Computed values

Rh6CoNiAl8 in #139
functional: r2SCAN meta-GGA
volume of the conventional unit cell: 409.5 Å³
number of formula units Z: 2

Mg3NiRh2In3 in #189
functional: r2SCAN meta-GGA
unit cell volume (Z = 1): 156.3 Å³

CaScAu2Pb2 in #164
functional: r2SCAN+rVV10
cell volume (6 atoms): 142.7 Å³

wurtzite lithium fluoride
functional: r2SCAN meta-GGA
volume of the unit cell (4 atoms): 39.17 Å³
volume per atom: 9.793 Å³

KMgPuCl6 in P-31c
functional: r2SCAN+rVV10
volume of the conventional unit cell: 524.2 Å³
number of atoms in the cell: 18
volume per atom: 29.12 Å³

trisodium oxybromide (Na3OBr) in #221
functional: r2SCAN meta-GGA
volume of the conventional unit cell: 93.40 Å³
number of atoms in the cell: 5
volume per atom: 18.68 Å³

Na2Ni(C3H2O3N3)4·6H2O in #2
functional: r2SCAN+rVV10
cell volume V: 592.1 Å³
number of formula units Z: 1

L11 PtPd in R-3m
functional: r2SCAN meta-GGA
volume of the unit cell (hexagonal axes, 6 atoms): 90.59 Å³